Simulation summary

| compound | space group | system | method | electronic heat capacity coefficient γ [mJ/(mol K²)] |
|---|---|---|---|---|
| CoHfMnSi2 | I-4m2, no. 119 | - | PBEsol+DMFT | 11.410 |
| OsRuFe2P4 | Pm | - | PBEsol+DMFT | 12.848 |
| PSnTi2 | P63/mmc, no. 194 | - | PBEsol+DMFT | 12.252 |
| CoScZnZr | P4mm, no. 99 | - | PBEsol+DMFT | 14.580 |
| HfLiRh4Zn2 | P4/mmm, no. 123 | - | PBEsol+DMFT | 9.984 |
| TiZr5N6 | P4/mmm | - | PBEsol+DMFT | 10.76 |
| Co2GaIr2MgTi2 | P-4m2, no. 115 | - | PBEsol+DMFT | 28.560 |
| IrO6Ru2(0001) surface | P-3m1, no. 164 | slab thickness = 8.2 Å | PBEsol+DMFT | 8.433 |
| Mn2FeB2 | P4/mbm | - | PBEsol+DMFT | 63.70 |
| NiS2 (nickel disulfide) | - | (100) surface slab, ≈9 Å thick, S → O substitution at the outermost S sites | PBEsol+DMFT | 10.431 |
| ScNi2 | Fd-3m | - | PBEsol+DMFT | 4.917 |
| S4TiW | Cm, no. 8 | - | PBEsol+DMFT | 7.224 |